Calculated properties

r2SCAN+rVV10 predicts that NaHg2OsO4 (I-4m2, no. 119) has a calculated least direct gap of 0.25 eV and a calculated band gap with spin-orbit coupling of 0.21 eV.
HSEsol gives thortveitite-type In2Ge2O7 (C2/m) a calculated least direct gap of 4.00 eV and a density of 5.80 g/cm³. In experiments on In2Ge2O7 (C2/m), the band gap is 4.43 eV.
DFT-HSE06 predicts that Cs2PtSe2 (Immm, no. 71) has a calculated least direct gap of 2.53 eV, a calculated band gap with spin-orbit coupling of 2.03 eV and a calculated least direct gap with spin-orbit coupling of 2.49 eV.
rVV10 predicts that C40 CrSi2 (P6222) has a calculated least direct gap of 0.52 eV. In experiments on it, the smallest direct gap is 0.67 eV (optical absorption).
DFT-HSE06 predicts that Ba2LaGaTe5 (P-1) has a calculated least direct gap of 2.08 eV, a calculated band gap with spin-orbit coupling of 1.43 eV and a calculated least direct gap with spin-orbit coupling of 1.93 eV.
DFT-HSE06 gives Bi2ZnF8 (C2/m) a calculated least direct gap of 6.24 eV, a calculated band gap with spin-orbit coupling of 5.30 eV and a calculated least direct gap with spin-orbit coupling of 5.43 eV.
DFT-HSE06 gives Mg6GeO8 (Fm-3m, no. 225) a calculated least direct gap of 6.18 eV and a calculated band gap with spin-orbit coupling of 6.17 eV.
DFT-HSE06 gives Cs2HfBrCl5 (I4mm, no. 107) a calculated least direct gap of 4.98 eV, a calculated band gap with spin-orbit coupling of 4.79 eV and a calculated least direct gap with spin-orbit coupling of 4.79 eV.
DFT-HSE06 predicts that GaV3O8 (Cm, no. 8) has a calculated least direct gap of 2.24 eV, a density of 4.28 g/cm³ and an energy above competing phases of 30 meV/atom.
DFT-HSE06 predicts that Sr(NH3)2Cl2 (C2/m, no. 12) has a calculated least direct gap of 6.39 eV and a calculated band gap with spin-orbit coupling of 6.39 eV.
DFT-HSE06 predicts that Rb7Au5O2 (Immm) has a calculated least direct gap of 1.66 eV, a calculated band gap with spin-orbit coupling of 1.49 eV and a calculated least direct gap with spin-orbit coupling of 1.55 eV.
DFT-r2SCAN predicts that CaHo2S4 (Pnma, no. 62) (remark: 4f levels left out) has a calculated least direct gap of 1.89 eV.
DFT-HSE06 predicts that TlSc3O5 (Pnma, no. 62) has a calculated least direct gap of 3.66 eV, a calculated band gap with spin-orbit coupling of 3.34 eV, a density of 5.43 g/cm³ and an energy above competing phases of 75 meV/atom.
DFT-HSE06 gives C20H18N2O8 (P-1) a calculated least direct gap of 3.36 eV and a calculated band gap with spin-orbit coupling of 3.35 eV.
DFT-HSE06 gives Ba2CdP2 (Cmc21, no. 36) a calculated least direct gap of 1.40 eV and a calculated band gap with spin-orbit coupling of 1.40 eV.
DFT-HSE06 predicts that CaSnO3 (calcium stannate) (Pnma, no. 62) has a calculated least direct gap of 4.32 eV, a density of 5.57 g/cm³ and an energy above competing phases of -9 meV/atom. Experimentally, it has a density of 5.572 g/cm³ (perovskite type, X-ray cell volume).
DFT-HSE06 predicts that Cu2Ta4O11 (C2/c) has a calculated least direct gap of 2.77 eV, a calculated band gap with spin-orbit coupling of 2.47 eV and a calculated least direct gap with spin-orbit coupling of 2.72 eV.
DFT-HSE06 gives NaLi2ICl6 (P1) a calculated least direct gap of 3.23 eV, a calculated band gap with spin-orbit coupling of 3.10 eV and a calculated least direct gap with spin-orbit coupling of 3.12 eV.
r2SCAN+rVV10 predicts that PaSbSe4 (C2/m, no. 12) has a calculated least direct gap of 1.06 eV and a calculated band gap with spin-orbit coupling of 0.77 eV.
DFT-r2SCAN gives ZnTa2N4 (Ima2, no. 46) a calculated least direct gap of 1.38 eV.
DFT-HSE06 predicts that Y2O2Se (yttrium oxyselenide) (I4/mmm, no. 139) has a calculated least direct gap of 3.46 eV and a calculated band gap with spin-orbit coupling of 2.96 eV.
DFT-HSE06 gives Mg2ZnS3 (Cc, no. 9) a calculated least direct gap of 4.10 eV.
DFT-HSE06 predicts that AgIn3As2Se2 (P-4m2, no. 115) has a calculated least direct gap of 0.45 eV.
DFT-HSE06 gives RbScBr3 (P63/mmc) a calculated least direct gap of 1.74 eV.